Computed values

When Ni2Te (space group Cmcm) is calculated with rVV10, the cell volume (12 atoms) is 218.1 Å³. When Ga4Au3NiCa2 (space group P-4m2) is calculated with DFT-PBEsol, the unit-cell volume (Z = 1) is 189.2 Å³. We ran MACE-MPA-0 (machine-learned potential) on NiMo3Nb4 (space group Pmmm) and found that its volume of the conventional unit cell (8 atoms) is 131.5 Å³ and its volume per atom is 16.44 Å³. When Be13Ra (space group Fm-3c) is calculated with DFT-r2SCAN, the conventional cell volume (112 atoms) is 1242 Å³. When WGe2SiO8 (space group C2/m) is calculated with DFT-r2SCAN, the unit cell volume (24 atoms) is 226.0 Å³. We ran DFT-r2SCAN on Au2Ag2Sn (space group C2/c) and found that its volume of the conventional unit cell (Z = 4) is 372.2 Å³ and its volume per atom is 18.61 Å³. We ran PET-OMat-S (machine-learned potential) on Hf3Sb (space group I-4) and found that its cell volume V is 718.5 Å³ and its number of formula units Z is 8. When Ru (space group Fm-3m) is calculated with DFT-PBEsol, the unit cell volume (4 atoms) is 53.45 Å³ and the volume per atom is 13.36 Å³. We ran DFT-PBEsol on TaLaBa2O6 (space group C2/m) and found that its unit cell volume (20 atoms) is 319.7 Å³. We ran DFT-r2SCAN on RhMnFe2La2Si4 (space group C222) (remark: doubtful: the cell isn't fully relaxed) and found that its conventional cell volume (20 atoms) is 350.2 Å³ and its volume per atom is 17.51 Å³. When PdCo4Y8Si4H3I7 (space group Cm) is calculated with DFT-r2SCAN, the unit cell volume (Z = 2) is 1358 Å³ and the volume per atom is 25.14 Å³. When GaPt2Sc (space group P6_3/mmc) is calculated with DFT-r2SCAN, the unit cell volume is 136.4 Å³ and the number of formula units Z is 2. When Zr3MgP (space group Pm-3m) is calculated with MACE-MPA-0 (machine-learned potential), the cell volume is 117.6 Å³, the number of formula units Z is 1 and the volume per atom is 23.53 Å³. When W2BiO7 (space group P2/c) is calculated with r2SCAN+U, the conventional cell volume is 266.2 Å³ and the number of atoms in the cell is 20. When Mo2Re2TaTi (space group Imm2) is calculated with DFT-PBEsol, the cell volume is 195.1 Å³ and the number of formula units Z is 2. We ran Stillinger-Weber (force field) on ZnHg2SeTe2 (space group Imm2) and found that its volume of the conventional unit cell is 358.0 Å³ and its number of formula units Z is 2. We ran PET-OMAD-S (machine-learned potential) on YCu (space group Pm-3m) and found that its unit cell volume is 40.14 Å³ and its number of formula units Z is 1. When BeAg2GeSe4 (space group I-4) is calculated with r2SCAN+rVV10, the unit cell volume (Z = 2) is 362.2 Å³. When Pd3PtMg2 (space group Cmmm) is calculated with DFT-r2SCAN, the cell volume V (12 atoms) is 185.1 Å³ and the volume per atom is 15.43 Å³. We ran r2SCAN+rVV10 on PtPb4Se2Te3 (space group I4mm) and found that its unit-cell volume is 581.4 Å³ and its number of atoms in the cell is 20. We ran r2SCANh on Ir15SmLa16O48 (space group P-1) and found that its volume of the conventional unit cell (Z = 1) is 1026 Å³. We ran r2SCAN+rVV10 on TiInTe2 (space group R3m) and found that its unit-cell volume (hexagonal axes, Z = 3) is 330.2 Å³. When AlTa (space group P2_1/m) is calculated with SCAN+rVV10, the cell volume is 65.03 Å³ and the number of formula units Z is 2. We ran DFT-PBEsol on Ta8Si5 (space group C2/c) and found that its unit cell volume (156 atoms) is 2440 Å³ and its volume per atom is 15.64 Å³. When CsNaIn2Br4 (space group P2/m) is calculated with r2SCAN+SOC, the volume of the unit cell is 301.5 Å³ and the number of formula units Z is 1. We ran DFT-r2SCAN on Ni3Pt (space group P63/mmc) and found that its cell volume V is 95.60 Å³ and its number of atoms in the cell is 8. When zinc-blende ZnTe is calculated with DFT-PBEsol, the conventional cell volume (8 atoms) is 223.4 Å³. When NbVLi2O6 (space group R-3) is calculated with SevenNet-l3i5 (machine-learned potential), the unit cell volume (hexagonal axes) is 309.7 Å³ and the number of formula units Z is 3. When Rb2CdGeBr6 (space group R-3) is calculated with r2SCAN+rVV10, the unit-cell volume (hexagonal axes) is 966.6 Å³ and the number of formula units Z is 3. When fluorite-type uranium dinitride is calculated with PET-OMat-S (machine-learned potential), the cell volume V is 146.5 Å³ and the number of atoms in the cell is 12. When zinc-blende BeSe (space group F-43m) is calculated with DFT-PBEsol, the unit cell volume (8 atoms) is 135.4 Å³ and the volume per atom is 16.92 Å³. We ran LAK on In2BP3O12 (space group P63/m) and found that its cell volume V is 456.8 Å³ and its number of atoms in the cell is 36.